1. O6OsPb2Tl2 in No. 12: DFT-r2SCAN unit cell volume 400.8 Å³, number of formula units Z 2, volume per atom 18.22 Å³
2. Ba3Lu4O9 in No. 146: MACE-MPA-0+D3(BJ) (machine-learned potential) unit cell volume (hexagonal axes) 771.4 Å³, number of formula units Z 3
3. ScZrRuRh in P4mm: DFT-r2SCAN unit cell volume 67.99 Å³, number of atoms in the cell 4
4. Y2MnN3 in Immm: DFT-r2SCAN unit cell volume (Z = 2) 154.3 Å³
5. ordered Sr0.5Ca0.5ZrO3 in No. 65: DFT-PBE unit cell volume (20 atoms) 276.8 Å³
6. ordered Zr0.5Ti0.5GeO4 in No. 35: DFT-HSE06 unit cell volume 249.2 Å³, number of atoms in the cell 24
7. NiSSb in No. 198: MACE-MPA-0 (machine-learned potential) unit cell volume 211.6 Å³, number of atoms in the cell 12
8. Mg5Pd6Sn in No. 65: DFT-r2SCAN unit cell volume 385.4 Å³, number of atoms in the cell 24
9. Mg2PdZn in P4/mmm: DFT-PBE unit cell volume (Z = 1) 68.05 Å³
10. Pd5Te2 in C2/c: DFT-r2SCAN unit cell volume (Z = 4) 505.1 Å³
11. Cu2Li2SeSiTe3 in No. 8: DFT-r2SCAN unit cell volume 419.8 Å³, number of formula units Z 2
12. C4CoSc3 in No. 71: DFT (LDA) unit cell volume (16 atoms) 168.6 Å³, volume per atom 10.54 Å³
13. BeCdSSe in No. 26: r2SCAN+D3(BJ)+SOC unit cell volume (8 atoms) 163.7 Å³
14. Cu7HgTeI7 in R3m: DFT-r2SCAN unit cell volume (hexagonal axes) 1369 Å³, number of formula units Z 3
15. Ag2AuSn in No. 225: SevenNet-0 (machine-learned potential) unit cell volume (16 atoms) 315.6 Å³, volume per atom 19.73 Å³
16. Ag2CdGeSe4 in No. 121: DFT-r2SCAN unit cell volume 423.2 Å³, number of atoms in the cell 16, volume per atom 26.45 Å³